r²SCAN shifted to the HSE06 gap gives Na$_2$Sc$_2$TiS$_6$ [#12] an index of refraction at 589 nm for light polarized perpendicular to the ab-plane of 2.53, a refractive index n$_a$ at 589 nm of 3.15 and an index of refraction along b at a wavelength of 589 nm of 3.19.
r²SCAN+rVV10 shifted to the HSE06 gap predicts that C$_6$H$_4$N$_2$O$_4$ [#14] has a n at 589 nm along the indicatrix axis 5° from the crystallographic c axis of 1.81, an index of refraction along b at a wavelength of 589 nm of 1.90 and a refractive index nearly perpendicular to (100) at a wavelength of 589 nm of 2.12.
r²SCAN+U shifted to the HSE06 gap predicts that SrSnVF$_6$ [#163] has an ordinary refractive index at 589 nm of 1.71 and a refractive index along the c axis at 589 nm of 1.70.
r²SCAN+rVV10 shifted to the HSE06 gap gives C$_{15}$H$_{17}$BrN$_2$O$_4$ [#4] a n at 589 nm along the indicatrix axis 43° from the crystallographic c axis of 1.62, an index of refraction along b at a wavelength of 589 nm of 1.68 and a principal refractive index at 589 nm (27° from a) of 1.79.
r²SCAN shifted to the HSE06 gap predicts that Zn2MnPN4 [I-42m] has an ordinary refractive index at 589 nm of 1.79 and a refractive index along the c axis at 589 nm of 2.72.
r²SCAN shifted to the HSE06 gap gives ErMoO$_4$Cl [#12] an index of refraction along b at a wavelength of 589 nm of 1.92, a n at 589 nm along the indicatrix axis 3° from the crystallographic c axis of 2.05 and a refractive index nearly perpendicular to (100) at a wavelength of 589 nm of 2.06.
r²SCAN shifted to the HSE06 gap predicts that BeAs2 [C2/c] has a 589 nm index of refraction with vibration direction nearly normal to (001) of 3.77, an index of refraction along b at a wavelength of 589 nm of 3.90 and a principal refractive index at 589 nm (6° from a) of 3.90.
r²SCAN shifted to the HSE06 gap predicts that K2RuCl4F2 [C2/m] has a principal refractive index at 589 nm (50° from a) of 1.75, a n at 589 nm along the indicatrix axis 39° from the crystallographic c axis of 1.93 and an index of refraction along b at a wavelength of 589 nm of 1.94.